Calculated properties

r2SCAN meta-GGA gives europium boride (EuB6) [Pm-3m, #221] (remark: metallic, and in good metals electrons carry most of the heat) a bulk over shear modulus of 1.35, a longitudinal sound speed of 7.88 km/s, a transverse sound speed of 4.81 km/s, a mean sound speed of 5.31 km/s, a Debye temperature of 728 K and a minimum lattice thermal conductivity of 2.1 W/(m K). In the lab, it shows a Debye temperature of 735 K.
r2SCAN meta-GGA predicts that SrCa2AsN [P4/mmm] has a bulk over shear modulus of 1.20, a longitudinal sound speed of 5.89 km/s, a transverse sound speed of 3.70 km/s, a mean sound speed of 4.08 km/s, a Debye temperature of 427 K and a minimum lattice thermal conductivity of 0.92 W/(m K).
r2SCAN meta-GGA gives calcium zirconium iridium germanide (Ca2ZrIr4Ge3) [P-4m2, #115] (remark: metallic, and in good metals electrons carry most of the heat) a bulk over shear modulus of 2.61, a longitudinal sound speed of 4.57 km/s, a transverse sound speed of 2.30 km/s, a mean sound speed of 2.58 km/s, a Debye temperature of 289 K and a minimum lattice thermal conductivity of 0.72 W/(m K).
r2SCAN meta-GGA gives intermetallic MnRhZn6 [Fm-3m, #225] (remark: metallic, and in good metals electrons carry most of the heat) a bulk over shear modulus of 2.36, a longitudinal sound speed of 4.78 km/s, a transverse sound speed of 2.49 km/s, a mean sound speed of 2.78 km/s, a Debye temperature of 347 K and a minimum lattice thermal conductivity of 0.95 W/(m K).
r²SCAN+rVV10 gives C12H22CoN4O6 [P-1] a bulk over shear modulus of 2.04, a longitudinal sound speed of 4.20 km/s, a transverse sound speed of 2.28 km/s, a mean sound speed of 2.55 km/s, a Debye temperature of 374 K and a minimum lattice thermal conductivity of 1.2 W/(m K).
r2SCAN meta-GGA gives yttrium zinc germanide (Y4ZnGe3) [Pmm2, #25] (remark: metallic, and in good metals electrons carry most of the heat) a bulk over shear modulus of 1.48, a longitudinal sound speed of 5.13 km/s, a transverse sound speed of 3.06 km/s, a mean sound speed of 3.39 km/s, a Debye temperature of 354 K and a minimum lattice thermal conductivity of 0.77 W/(m K).
r2SCAN meta-GGA gives hafnium germanide (HfGe) [Pnma, #62] (remark: metallic, and in good metals electrons carry most of the heat) a bulk over shear modulus of 1.89, a longitudinal sound speed of 4.51 km/s, a transverse sound speed of 2.51 km/s, a mean sound speed of 2.80 km/s, a Debye temperature of 317 K and a minimum lattice thermal conductivity of 0.77 W/(m K).
r2SCAN meta-GGA predicts that Rh4AsP [P4/mmm] (remark: metallic, and in good metals electrons carry most of the heat) has a bulk over shear modulus of 2.74, a longitudinal sound speed of 5.87 km/s, a transverse sound speed of 2.90 km/s, a mean sound speed of 3.26 km/s, a Debye temperature of 397 K and a minimum lattice thermal conductivity of 1.1 W/(m K).
r²SCAN+rVV10 predicts that thallium iodide (TlI3) [Pnma, #62] has a bulk over shear modulus of 2.61, a longitudinal sound speed of 1.99 km/s, a transverse sound speed of 1.00 km/s, a mean sound speed of 1.12 km/s, a Debye temperature of 98 K and a minimum lattice thermal conductivity of 0.19 W/(m K).
r2SCAN meta-GGA gives scandium copper silicide (Sc2CuSi) [Amm2, #38] (remark: metallic, and in good metals electrons carry most of the heat) a bulk over shear modulus of 1.63, a longitudinal sound speed of 6.46 km/s, a transverse sound speed of 3.76 km/s, a mean sound speed of 4.17 km/s, a Debye temperature of 471 K and a minimum lattice thermal conductivity of 1.1 W/(m K).
r2SCAN meta-GGA predicts that HfZrCS [P-3m1, #164] (remark: metallic, and in good metals electrons carry most of the heat) has a bulk over shear modulus of 1.41, a longitudinal sound speed of 6.35 km/s, a transverse sound speed of 3.83 km/s, a mean sound speed of 4.24 km/s, a Debye temperature of 509 K and a minimum lattice thermal conductivity of 1.3 W/(m K).
r2SCAN meta-GGA gives intermetallic Y5AgGa4 [P4/mmm, #123] (remark: metallic, and in good metals electrons carry most of the heat) a bulk over shear modulus of 1.97, a longitudinal sound speed of 4.42 km/s, a transverse sound speed of 2.43 km/s, a mean sound speed of 2.71 km/s, a Debye temperature of 284 K and a minimum lattice thermal conductivity of 0.64 W/(m K).
r²SCAN+rVV10 gives C8H8ClCuN2 [P-1, #2] a bulk over shear modulus of 3.57, a longitudinal sound speed of 3.27 km/s, a transverse sound speed of 1.48 km/s, a mean sound speed of 1.67 km/s, a Debye temperature of 226 K and a minimum lattice thermal conductivity of 0.72 W/(m K).
r²SCAN+rVV10 gives Sn4TeSe4 [I4/m, #87] (remark: metallic, and in good metals electrons carry most of the heat) a bulk over shear modulus of 2.55, a longitudinal sound speed of 3.37 km/s, a transverse sound speed of 1.71 km/s, a mean sound speed of 1.92 km/s, a Debye temperature of 187 K and a minimum lattice thermal conductivity of 0.41 W/(m K).
r²SCAN+U+rVV10 predicts that Mn3F8·12H2O [P-1, #2] has a bulk over shear modulus of 2.75, a longitudinal sound speed of 4.53 km/s, a transverse sound speed of 2.24 km/s, a mean sound speed of 2.51 km/s, a Debye temperature of 363 K and a minimum lattice thermal conductivity of 1.2 W/(m K).
r2SCAN meta-GGA gives sodium silver indium fluoride (Na2AgInF6) [R3, #146] a bulk over shear modulus of 3.45, a longitudinal sound speed of 3.87 km/s, a transverse sound speed of 1.77 km/s, a mean sound speed of 2.00 km/s, a Debye temperature of 244 K and a minimum lattice thermal conductivity of 0.69 W/(m K).